Simulation summary

- orthorhombic BaIrAs2 [No. 63]: r2SCAN maximum ρλ over the transport axes 32.3 ×10⁻¹⁶ Ω m²
- hexagonal Mg4RuIrSn2 [No. 187]: r2SCAN maximum ρλ over the transport axes 17.8 ×10⁻¹⁶ Ω m²
- orthorhombic Ti2Sn [No. 63]: r2SCAN maximum ρλ over the transport axes 36.6 ×10⁻¹⁶ Ω m², transport spin polarization -36 %
- trigonal As2Se [No. 164]: r2SCAN+rVV10 maximum ρλ over the transport axes 177 ×10⁻¹⁶ Ω m²
- tetragonal ErB2C2 [No. 127]: r2SCAN maximum ρλ over the transport axes 15.5 ×10⁻¹⁶ Ω m²
- tetragonal ZrAgSn2 [No. 129]: r2SCAN maximum ρλ over the transport axes 22.6 ×10⁻¹⁶ Ω m²
- monoclinic UNp2HfN4 [No. 10]: r2SCAN maximum ρλ over the transport axes 38.1 ×10⁻¹⁶ Ω m²
- rhombohedral Mg2Rh3Ge2 [No. 160]: r2SCAN maximum ρλ over the transport axes 21.2 ×10⁻¹⁶ Ω m²
- orthorhombic Zr3CN2 [No. 71]: r2SCAN maximum ρλ over the transport axes 12.1 ×10⁻¹⁶ Ω m²
- Hf4Ga2CN [P-3m1]: r2SCAN maximum ρλ over the transport axes 21.4 ×10⁻¹⁶ Ω m²
- Sn2P [Cmcm]: r2SCAN maximum ρλ over the transport axes 19.5 ×10⁻¹⁶ Ω m²
- monoclinic La3Y2ScTe6 [No. 12]: r2SCAN+rVV10 maximum ρλ over the transport axes 17.0 ×10⁻¹⁶ Ω m²